monoclinic ordered WSe₀.₅Te₁.₅ (P2₁/m, no. 11) was studied in revTPSS, where its hole effective mass (harmonic mean over directions) equals 1.536 mₑ.

Within r2SCAN, orthorhombic Li₂SiTe₃ (Imm2, no. 44) is found to have a hole effective mass (harmonic mean over directions) of 0.722 mₑ.

monoclinic Mg₃ZnSeTe₃ (Pm, no. 6) was studied in PBEsol, where its hole effective mass (harmonic mean over directions) equals 0.364 mₑ.

monoclinic Sr₄Si₃GeF₄ (Pm, no. 6) was studied in r2SCAN, where its hole effective mass (harmonic mean over directions) equals 1.048 mₑ and its mixing energy relative to SrGeF and SrSiF in the R3̄m structure equals 2.142 meV per atom.

Within r2SCAN, Cd3Zn3Se5Te (Cm) is found to have a hole effective mass (harmonic mean over directions) of 0.256 mₑ.

tetragonal NaLiZnTe₂ (I4̄m2, no. 119) was studied in EV93 (remark: doubtful), where its hole effective mass (harmonic mean over directions) equals 0.556 mₑ.

Within PBEsol, SrMg2PbTe4 (P2/m) (remark: doubtful) is found to have a hole effective mass (harmonic mean over directions) of 0.337 mₑ.

Within r2SCAN, monoclinic Pb₃Mg₂S₅ (C2/m, no. 12) is found to have a hole effective mass (harmonic mean over directions) of 0.274 mₑ.

orthorhombic InAl₅SbAs₅ (Pmm2, no. 25) was studied in mTASK, where its hole effective mass (harmonic mean over directions) equals 0.372 mₑ.

CaInP (P3m1) was studied in PBEsol, where its hole effective mass (harmonic mean over directions) equals 0.259 mₑ, its G_Hill equals 27.73 GPa, its VRH Young's modulus equals 69.08 GPa, its elastic constant C11 equals 94.89 GPa and its elastic constant C12 equals 27.63 GPa.

Within r2SCAN+D3(BJ)-ATM, rhombohedral CGa₄Cl₆O (R3m, no. 160) is found to have a hole effective mass (harmonic mean over directions) of 1.126 mₑ.

Within HISS, monoclinic In₂Sb₂TeSe₅ (Pm, no. 6) is found to have a hole effective mass (harmonic mean over directions) of 0.394 mₑ.